tetragonal Sr2AgZn4Si3 (P-4m2) by r2SCAN => conventional cell volume 194.1 Å³, number of formula units Z 1